DFT results

Ba2NiUO6 (Fm-3m) by r2SCAN+U → unit cell volume (40 atoms) 582.8 Å³
Cu2CdSiSe2Te2 (C2) by DFT (r2SCAN) → unit cell volume 402.1 Å³, number of atoms in the cell 16
BaCa2SiO5 (P-42m) by r2SCAN+D4 → volume of the unit cell (Z = 1) 135.6 Å³, volume per atom 15.07 Å³
Al8N2P4SbAs (Amm2) by DFT-PBEsol → unit cell volume 587.7 Å³, number of atoms in the cell 32
Pd5Mg (C2/m) by DFT (r2SCAN) → volume of the conventional unit cell 180.9 Å³, number of atoms in the cell 12
CaAl2O4 (P21/m) by DFT (r2SCAN) → cell volume (Z = 2) 144.6 Å³
Zr2AgIn (Cmmm) by DFT (r2SCAN) → unit-cell volume 166.5 Å³, number of formula units Z 2
NbMo4 (Fmmm) by PET-MAD-S 1.6 (machine-learned potential) → cell volume 323.8 Å³, number of atoms in the cell 20
PtCoNi6 (P4/mmm) by EAM (force field) → unit cell volume 89.37 Å³, number of formula units Z 1
ZrMnSn (P4/nmm) by DFT (r2SCAN) → cell volume (Z = 2) 122.7 Å³
MoRh2Cu (I4/mmm) by DFT-PBEsol (remark: doubtful: it relaxed to a cell whose proportions differ from the given one's by over 8%) → unit cell volume (8 atoms) 107.2 Å³
WVSi2 (P-6m2) by DFT (LDA) → cell volume V 54.20 Å³, number of atoms in the cell 4
GaInB3As5 (Cm) by DFT-PBEsol → unit cell volume (Z = 2) 350.7 Å³
Cu7Mn2O8 (C2/m) by DFT (r2SCAN) → cell volume V (Z = 2) 415.1 Å³
GeZn3O4 (P3m1) by AM05 → conventional cell volume 102.9 Å³, number of atoms in the cell 8, volume per atom 12.86 Å³
ReRh2 (Cmcm) by DFT-PBEsol → unit cell volume (Z = 4) 164.5 Å³
TaNb2Au6Pb3 (Cmmm) by DFT-PBEsol → unit cell volume 475.3 Å³, number of atoms in the cell 24
LuPtSn (F-43m) by DFT (LDA) → volume of the conventional unit cell (12 atoms) 265.0 Å³
YCu4Si3 (P4/mmm) by DFT (r2SCAN) → cell volume 119.0 Å³, number of atoms in the cell 8, volume per atom 14.87 Å³
Cd2Mg3Se3Te2 (R3m) by MACE-MPA-0 (machine-learned potential) → unit cell volume (hexagonal axes) 933.7 Å³, number of formula units Z 3
OsPdAs (F-43m) by optB88-vdW → cell volume (12 atoms) 198.9 Å³, volume per atom 16.58 Å³
InGaN2 (C2/m) by PET-OMat-S (machine-learned potential) → volume of the unit cell (8 atoms) 91.33 Å³, volume per atom 11.42 Å³
SnGe2Se6 (C2/m) by DFT (LDA) → volume of the conventional unit cell 402.8 Å³, number of atoms in the cell 18, volume per atom 22.38 Å³
Sr2SnNbO6 (P4/mmm) by rSCAN → unit-cell volume 134.9 Å³, number of atoms in the cell 10